When La₂Ag₃Zn₄Ga [P4̄m2, No. 115] is calculated with r2SCAN meta-GGA, the energy above the convex hull is 71 meV atom⁻¹, the cohesive energy is 2.83 eV per atom, the density of states at the Fermi level is 0.68 per eV per atom, the band value of the electronic specific heat coefficient is 16.1 mJ/(mol K²) and the theoretical density is 7.48 g/cc.